SrH₄P₂O₆ [No. 2]
functional: r2SCAN and r2SCAN+rVV10
ε_s: 5.3